DFT results

r2SCAN gives Hf3Zr4TiN8 (R-3m) a R at λ = 450 nm of 73 %, a R at λ = 550 nm of 87 %, a R at λ = 633 nm of 89 % and a R at λ = 650 nm of 89 %. r2SCAN gives CoPd2Ti3 (P4/mmm, tetragonal) a R at λ = 450 nm of 46 %, a R at λ = 550 nm of 43 %, a R at λ = 633 nm of 49 % and a R at λ = 650 nm of 50 %. r2SCAN gives MgRu6Zr5 (Immm, orthorhombic) a R at λ = 450 nm of 49 %, a R at λ = 550 nm of 47 %, a R at λ = 633 nm of 51 % and a R at λ = 650 nm of 51 %. r2SCAN predicts that Cr3W (Fm-3m, cubic) has a R at λ = 450 nm of 61 %, a R at λ = 550 nm of 58 %, a R at λ = 633 nm of 61 % and a R at λ = 650 nm of 61 %. r2SCAN predicts that EuInN (P4/nmm) has a R at λ = 450 nm of 33 %, a R at λ = 550 nm of 48 %, a R at λ = 633 nm of 58 % and a R at λ = 650 nm of 60 %. r2SCAN predicts that CaPd7Sb2 (I4/mmm, tetragonal) has a R at λ = 450 nm of 54 %, a R at λ = 550 nm of 53 %, a R at λ = 633 nm of 57 % and a R at λ = 650 nm of 57 %. r2SCAN gives MgPdY4Zn2 (R-3m, rhombohedral) a R at λ = 450 nm of 51 %, a R at λ = 550 nm of 48 %, a R at λ = 633 nm of 49 % and a R at λ = 650 nm of 48 %. r2SCAN predicts that ordered AuIn1.5Al0.5 (P-4m2, tetragonal) has a R at λ = 450 nm of 75 %, a R at λ = 550 nm of 61 %, a R at λ = 633 nm of 48 % and a R at λ = 650 nm of 47 %.